r²SCAN+rVV10 gives P-4m2 Ga2AsP(001) [zincblende (100)] on P63/mmc Al5C3N(0001) an ideal work of separation of 0.89 J m⁻², a smallest cross-interface atomic separation of 2.06 Å and an interfacial dipole of 1.23 eV.

r²SCAN+rVV10 predicts that a trigonal Ta2C (01-11)/tetragonal CdZnTe2 (100) [zincblende (110)] junction (remark: this method failed a lab check: work of separation) has an ideal work of separation of 1.38 J m⁻².

r²SCAN+rVV10 gives a tetragonal Ba3TiS5 (001)/B1 MgO (100) junction an ideal work of separation of 0.43 J m⁻², a smallest cross-interface atomic separation of 2.52 Å and an interfacial dipole of 0.35 eV.

r²SCAN+rVV10 predicts that Pnma CaTiO3(100) on P2/c InNbO4(110) has an ideal work of separation of 1.70 J m⁻², a smallest cross-interface atomic separation of 1.89 Å and an interfacial dipole of -0.484 eV.

r²SCAN+rVV10 predicts that P63/mmc Be(10-11) on Ia-3 Lu2O3(110) (remark: this method failed a lab check: work of separation) has an ideal work of separation of 1.40 J m⁻².

r²SCAN+rVV10 gives a B2 ThTe (100)/orthorhombic Cu3AsS4 (010) junction (remark: this method failed a lab check: work of separation) an ideal work of separation of 4.29 J m⁻².

r²SCAN+rVV10 gives a trigonal BaMg2As2 (0001)/tetragonal CuGaS2 (110) junction an ideal work of separation of 0.856 J m⁻², a smallest cross-interface atomic separation of 2.36 Å and an interfacial dipole of -1.75 eV.

r²SCAN+rVV10 predicts that Cmcm Y3Ge4(001) on Fm-3m SrS(100) (remark: this method failed a lab check: work of separation) has an ideal work of separation of 0.736 J m⁻².